Formula  Space group  Theory  Result
Cs3Cu2I  #123  HSE06  conventional cell volume (6 atoms) 279.1 Å³
spinel ZnSc2O4  -  r2SCAN  conventional cell volume 664.7 Å³; number of formula units Z 8
Ta5VAu2  #115  PET-OMat-S (machine-learned potential)  conventional cell volume (Z = 1) 139.2 Å³; volume per atom 17.40 Å³
BaLiBi  #194  MACE-MPA-0 (machine-learned potential)  conventional cell volume (6 atoms) 200.4 Å³
Nb2Mo  Cmcm  HSEsol+SOC  conventional cell volume (Z = 4) 199.0 Å³
Co5Ru11  #123  r2SCAN  conventional cell volume 215.2 Å³; number of formula units Z 1
layered Li2MnO3  C2/m  CHGNet 0.3.0 (machine-learned potential)  conventional cell volume (24 atoms) 207.9 Å³
NaAuBr2  #166  PBEsol  conventional cell volume (hexagonal axes, Z = 3) 292.5 Å³
C16H18N4O4  #2  r2SCAN+rVV10  conventional cell volume 369.6 Å³; number of atoms in the cell 42
Heusler Pd2HfGa  -  HSEsol  conventional cell volume (16 atoms) 253.4 Å³
Bi2Pd2O7  #227  r2SCAN  conventional cell volume 1120 Å³; number of atoms in the cell 88; volume per atom 12.73 Å³
Ge3Si  #156  GFN1-xTB (tight binding)  conventional cell volume 94.91 Å³; number of formula units Z 1
SnO  #198  PBEsol  conventional cell volume 140.7 Å³; number of atoms in the cell 8
matlockite-type PbFI  -  PET-OMAD-S (machine-learned potential)  conventional cell volume 158.7 Å³; number of formula units Z 2
cubic GeTe  #225  r2SCAN+rVV10  conventional cell volume 209.1 Å³; number of atoms in the cell 8
KBa7Hf8N16  #99  r2SCAN  conventional cell volume (Z = 1) 572.8 Å³; volume per atom 17.90 Å³
CaZrCo5Ni5  #35  MACE-MPA-0 (machine-learned potential)  conventional cell volume (24 atoms) 322.8 Å³; volume per atom 13.45 Å³
CoV2  #225  PBE  conventional cell volume (Z = 4) 171.1 Å³
CuHg3AlO5  P1  r2SCAN+rVV10  conventional cell volume 577.6 Å³; number of atoms in the cell 40; volume per atom 14.44 Å³
NbMoO5  #107  PBE  conventional cell volume 258.6 Å³; number of atoms in the cell 14
LiSbZr2O6  #123  AM05  conventional cell volume (10 atoms) 135.8 Å³
Ta2NbGe3  P-3m1  PBEsol  conventional cell volume (Z = 1) 105.4 Å³
Ti3Mo5  #123  HSE06  conventional cell volume (Z = 1) 124.2 Å³
AgBiO2  #166  PBEsol  conventional cell volume (hexagonal axes, 12 atoms) 217.6 Å³; volume per atom 18.13 Å³
hcp Ni  -  LDA  conventional cell volume (2 atoms) 20.19 Å³
Li2FeGeO4  Pmn21  r2SCAN+U  conventional cell volume 174.4 Å³; number of atoms in the cell 16; volume per atom 10.90 Å³
Cs2PdSe2  #71  r2SCAN  conventional cell volume 327.6 Å³; number of formula units Z 2
ScBiSe  #139  HSE12s  conventional cell volume 296.8 Å³; number of formula units Z 4
Sc2Ir2Zn  #15  r2SCAN  conventional cell volume (20 atoms) 355.0 Å³
Ni6MnS8  #225  PBE  conventional cell volume 853.5 Å³; number of atoms in the cell 60
BaBe2P2  #62  PBE  conventional cell volume 357.2 Å³; number of atoms in the cell 20
NaTlPtS2  #36  PBE  conventional cell volume (Z = 4) 465.8 Å³